According to DFT (r2SCAN), nickel gallium sulfide in C2, #5 has an EFG V_zz (Ni) of 6.85 ×10²¹ V/m², a Ni quadrupolar asymmetry parameter η_Q of 0.72, a magnitude of the Ni quadrupole coupling constant of 26.8 MHz and a highest Ni NQR frequency of 14.5 MHz.